{"formula": "HgPbF6", "sg": "R-3", "xc": "DFT-PBEsol", "remark": "doubtful", "mean electronic relative permittivity": 3.208, "long-wavelength refractive index (mean over directions)": 1.791}